First-principles data

r2SCAN+rVV10 gives CaSn2N2 (R-3m) an average vibrational frequency of the calcium atoms of 238 cm^-1, an average vibrational frequency of the tin atoms of 125 cm^-1 and an average vibrational frequency of the nitrogen atoms of 413 cm^-1.
r²SCAN predicts that V3S4 (No. 12) has a mean phonon frequency of 254 cm^-1, a Debye temp. (from avg. phonon frequency) of 487 K, a widest gap in the phonon density of states of 0 cm^-1, a vibrational zero-point energy of 47.2 meV per atom and a heat capacity per unit mass at constant volume and 298 K of 0.544 J/g·K.
r²SCAN gives TiBaN2 (No. 129) an average vibrational frequency of the barium atoms of 99 cm^-1, an average vibrational frequency of the titanium atoms of 326 cm^-1 and an average vibrational frequency of the nitrogen atoms of 440 cm^-1.
r²SCAN predicts that Mg2SrS3 (No. 164) has an average vibrational frequency of the strontium atoms of 134 cm^-1, an average vibrational frequency of the magnesium atoms of 198 cm^-1 and an average vibrational frequency of the sulfur atoms of 219 cm^-1.
r2SCAN+rVV10 predicts that BiIn3S6 (P21/m) has an average vibrational frequency of the bismuth atoms of 78 cm^-1, an average vibrational frequency of the indium atoms of 112 cm^-1 and an average vibrational frequency of the sulfur atoms of 230 cm^-1.
r²SCAN gives CaSrGe (No. 62) an average vibrational frequency of the strontium atoms of 93 cm^-1, an average vibrational frequency of the calcium atoms of 167 cm^-1 and an average vibrational frequency of the germanium atoms of 118 cm^-1.
r²SCAN predicts that Rb3NbO8 (No. 121) has an average vibrational frequency of the rubidium atoms of 81 cm^-1, an average vibrational frequency of the niobium atoms of 282 cm^-1 and an average vibrational frequency of the oxygen atoms of 399 cm^-1.
r²SCAN predicts that CuAlTeSe (I212121) has an average vibrational frequency of the copper atoms of 115 cm^-1, an average vibrational frequency of the aluminum atoms of 293 cm^-1, an average vibrational frequency of the tellurium atoms of 121 cm^-1 and an average vibrational frequency of the selenium atoms of 151 cm^-1.
r2SCAN+rVV10 predicts that SnCsSe2S (No. 2) has an average vibrational frequency of the cesium atoms of 55 cm^-1, an average vibrational frequency of the tin atoms of 140 cm^-1, an average vibrational frequency of the selenium atoms of 129 cm^-1 and an average vibrational frequency of the sulfur atoms of 220 cm^-1.
r²SCAN gives spinel Sc2ZnSe4 an average vibrational frequency of the zinc atoms of 134 cm^-1, an average vibrational frequency of the scandium atoms of 201 cm^-1 and an average vibrational frequency of the selenium atoms of 144 cm^-1.
r2SCAN+rVV10 gives MnBa2TeSe2 (No. 62) an average vibrational frequency of the barium atoms of 84 cm^-1, an average vibrational frequency of the manganese atoms of 166 cm^-1, an average vibrational frequency of the tellurium atoms of 96 cm^-1 and an average vibrational frequency of the selenium atoms of 120 cm^-1.
r²SCAN gives PtLaSi2 (No. 63) an average vibrational frequency of the lanthanum atoms of 116 cm^-1, an average vibrational frequency of the platinum atoms of 117 cm^-1 and an average vibrational frequency of the silicon atoms of 272 cm^-1.
r2SCAN+rVV10 predicts that Au2InTe3 (Cc) has an average vibrational frequency of the gold atoms of 64 cm^-1, an average vibrational frequency of the indium atoms of 109 cm^-1 and an average vibrational frequency of the tellurium atoms of 116 cm^-1.
r2SCAN+rVV10 gives Sn5S6 (C2/m) an average vibrational frequency of the tin atoms of 90 cm^-1 and an average vibrational frequency of the sulfur atoms of 161 cm^-1.
r2SCAN+rVV10 predicts that CrO3 (No. 40) has an average vibrational frequency of the chromium atoms of 421 cm^-1 and an average vibrational frequency of the oxygen atoms of 437 cm^-1.
r2SCAN+U+rVV10 gives FeC4O4·2H2O (No. 148) an average vibrational frequency of the iron atoms of 201 cm^-1, an average vibrational frequency of the hydrogen atoms of 1676 cm^-1, an average vibrational frequency of the carbon atoms of 910 cm^-1 and an average vibrational frequency of the oxygen atoms of 460 cm^-1.
r²SCAN gives GaRuFeNb (No. 216) a mean phonon frequency of 200 cm^-1, a Debye temp. (from avg. phonon frequency) of 384 K, a widest gap in the phonon density of states of 0 cm^-1, a vibrational zero-point energy of 37.2 meV per atom and a heat capacity per unit mass at constant volume and 298 K of 0.288 J/g·K.
r²SCAN predicts that KHC3O2 (P21/c) has an average vibrational frequency of the potassium atoms of 126 cm^-1, an average vibrational frequency of the hydrogen atoms of 1615 cm^-1, an average vibrational frequency of the carbon atoms of 883 cm^-1 and an average vibrational frequency of the oxygen atoms of 471 cm^-1.
r²SCAN gives ZnLu2O4 (No. 12) an average vibrational frequency of the lutetium atoms of 141 cm^-1, an average vibrational frequency of the zinc atoms of 178 cm^-1 and an average vibrational frequency of the oxygen atoms of 426 cm^-1.
r2SCAN+U gives MoNb2Ba3O9 (No. 164) an average vibrational frequency of the barium atoms of 104 cm^-1, an average vibrational frequency of the niobium atoms of 246 cm^-1, an average vibrational frequency of the molybdenum atoms of 235 cm^-1 and an average vibrational frequency of the oxygen atoms of 386 cm^-1.
r2SCAN+rVV10 gives CoPt3O8 (R-3m) an average vibrational frequency of the cobalt atoms of 341 cm^-1, an average vibrational frequency of the platinum atoms of 206 cm^-1 and an average vibrational frequency of the oxygen atoms of 526 cm^-1.
r²SCAN predicts that double perovskite CuSr2TeO6 has an average vibrational frequency of the strontium atoms of 131 cm^-1, an average vibrational frequency of the copper atoms of 203 cm^-1, an average vibrational frequency of the tellurium atoms of 260 cm^-1 and an average vibrational frequency of the oxygen atoms of 405 cm^-1.
r2SCAN+rVV10 gives BaS2 (I4/mcm) an average vibrational frequency of the barium atoms of 89 cm^-1 and an average vibrational frequency of the sulfur atoms of 208 cm^-1.
r2SCAN+U gives CrGeSbO6 (No. 102) an average vibrational frequency of the chromium atoms of 333 cm^-1, an average vibrational frequency of the germanium atoms of 276 cm^-1, an average vibrational frequency of the antimony atoms of 246 cm^-1 and an average vibrational frequency of the oxygen atoms of 507 cm^-1.
r2SCAN+rVV10 gives PbC4NH5S2 (No. 2) an average vibrational frequency of the nitrogen atoms of 591 cm^-1, an average vibrational frequency of the hydrogen atoms of 1702 cm^-1, an average vibrational frequency of the lead atoms of 67 cm^-1, an average vibrational frequency of the carbon atoms of 820 cm^-1 and an average vibrational frequency of the sulfur atoms of 265 cm^-1.
r2SCAN+rVV10 predicts that ordered ZnTe0.75Se0.25 (No. 215) has an average vibrational frequency of the zinc atoms of 141 cm^-1, an average vibrational frequency of the tellurium atoms of 119 cm^-1 and an average vibrational frequency of the selenium atoms of 151 cm^-1.
r2SCAN+rVV10 predicts that PdFr2Cl5 (No. 123) has an average vibrational frequency of the francium atoms of 44 cm^-1, an average vibrational frequency of the palladium atoms of 171 cm^-1 and an average vibrational frequency of the chlorine atoms of 168 cm^-1.
r2SCAN+rVV10 gives AlYTe2 (No. 6) a mean phonon frequency of 140 cm^-1, a Debye temp. (from avg. phonon frequency) of 268 K, a widest gap in the phonon density of states of 28 cm^-1, a vibrational zero-point energy of 26.0 meV per atom and a heat capacity per unit mass at constant volume and 298 K of 0.257 J/g·K.
r²SCAN predicts that ScTaSi2O8 (I-4m2) has an average vibrational frequency of the scandium atoms of 297 cm^-1, an average vibrational frequency of the tantalum atoms of 185 cm^-1, an average vibrational frequency of the silicon atoms of 600 cm^-1 and an average vibrational frequency of the oxygen atoms of 519 cm^-1.
r2SCAN+rVV10 gives C2H2O4Pb (P212121) an average vibrational frequency of the lead atoms of 71 cm^-1, an average vibrational frequency of the hydrogen atoms of 1626 cm^-1, an average vibrational frequency of the carbon atoms of 899 cm^-1 and an average vibrational frequency of the oxygen atoms of 448 cm^-1.
r²SCAN gives AgPtTeO6 (C2/c) a mean phonon frequency of 370 cm^-1, a Debye temp. (from avg. phonon frequency) of 710 K, a widest gap in the phonon density of states of 135 cm^-1, a vibrational zero-point energy of 68.9 meV per atom and a heat capacity per unit mass at constant volume and 298 K of 0.318 J/g·K.
r2SCAN+rVV10 predicts that Y2CBr2 (No. 166) has an average vibrational frequency of the yttrium atoms of 164 cm^-1, an average vibrational frequency of the carbon atoms of 409 cm^-1 and an average vibrational frequency of the bromine atoms of 122 cm^-1.